First-principles data

When the α-Zn$_{2}$SiO$_{4}$(21-31)/trigonal Ge$_{2}$Sb$_{2}$Te$_{5}$(0001) heterojunction is calculated with r2SCAN+rVV10 with HSE06 band edges, the valence band offset of Zn$_{2}$SiO$_{4}$ with respect to Ge$_{2}$Sb$_{2}$Te$_{5}$ is -2.56 eV and the conduction band offset of Zn$_{2}$SiO$_{4}$ with respect to Ge$_{2}$Sb$_{2}$Te$_{5}$ is 1.96 eV. We ran r2SCAN+rVV10 with HSE06 band edges on the CaFe2O4-type SrY$_{2}$O$_{4}$(001)/cubic GaAs(110) heterojunction and found that its valence band offset of SrY$_{2}$O$_{4}$ with respect to GaAs is -3.06 eV and its conduction band offset of SrY$_{2}$O$_{4}$ with respect to GaAs is 0.933 eV. We ran r2SCAN+rVV10 with HSE06 band edges on the monoclinic HfZrO$_{4}$(10-2) [ferroelectric hafnia (210)]/hexagonal ZnO(11-20) heterojunction and found that its valence band offset of HfZrO$_{4}$ with respect to ZnO is -0.265 eV and its conduction band offset of HfZrO$_{4}$ with respect to ZnO is 2.93 eV. When F-43m AlP(110) on I-42d CuGaSe2(110), fit 2 is calculated with r2SCAN+rVV10 with HSE06 band edges (remark: this method missed its lab check), the valence band offset of AlP with respect to CuGaSe$_{2}$ is -0.71 eV and the conduction band offset of AlP with respect to CuGaSe$_{2}$ is 0.19 eV.